TaMoRu3Pt3 [P-6m2], Fe substituting for Ru, 1 in 9 / PBEsol / electronic DOS in a window of about ±0.4 eV centered on the Fermi energy 0.658 states/eV per atom / DOS spin polarization near E_F -5.26 % / total spin magnetic moment of the cell 0.928 μ_B / largest local spin magnetic moment μ_spin 1.359 μ_B
trigonal SrMnSeO6 [P312], at a temperature of 300 K / r2SCAN+U / median free path ℓ of the phonons that carry heat 30 nm / κ-weighted median phonon speed 3.1 km s⁻¹ / median τ_ph (heat carriers) 11 ps
La2HTe2F [P-6m2] / r2SCAN + SOC / spin-orbit-induced spin splitting in the valence band 0.00 meV / magnitude of the conduction-band spin splitting 0.00 meV
triclinic C7H7NO6Sr [P-1] / r2SCAN+rVV10 / elastic constant C45 10.6 GPa / elastic constant C46 7.8 GPa / elastic constant C56 2.8 GPa
monoclinic iron(II) fluoride (FeF2) [C2/m] / r2SCAN+U / 3d-projected electron count per Fe site in the occupied bands 6.1 / barycentre of the filled part of the Fe 3d band referenced to the valence band edge E_v -3.28 eV / 2p-projected electron count per F site in the occupied bands 5.7 / barycentre of the filled part of the F 2p band referenced to the valence band edge E_v -5.37 eV
half-Heusler LuNiBi [F-43m], at 600 K / r2SCAN / phonon thermal conductivity 6.1 W m⁻¹ K⁻¹ / lattice contribution to thermal conductivity in the isotopically pure limit 6.1 W m⁻¹ K⁻¹ / phonon thermal conductivity κ_ph in grains of size 100 nm 4.2 W m⁻¹ K⁻¹ / lattice thermal diffusivity α_L 3.2 mm²/s / ρc_v 1.92 MJ/(m³ K) / heat-capacity-weighted anharmonic linewidth-to-frequency ratio in percent 2.0
rhombohedral RbIrS2 [R3m] / HISS / calculated energy gap 2.93 eV
orthorhombic K4IBrCl2F4 [Amm2], biaxially strained by -4.5% in the (001) plane, cell otherwise fixed / r2SCAN+SOC / calculated energy gap 1.99 eV
LaHfZn2 [P4/mmm] / r2SCAN / λ_dip (reflectance) 550 nm / reflectivity at the dip 52 %
monoclinic Ba2TiS4(001) [P21/m], Ba-terminated, with S beneath / r2SCAN+rVV10 / γ_surf 0.55 J/m2
tetragonal Cu8Ag [I4/mmm] / PET-OMat-S (machine-learned potential) / E_form 0.04 eV/atom
rhombohedral Rb3Ac3PuO8 [R-3m] / r2SCAN / saturation magnetisation μ_0M_s 0.14 T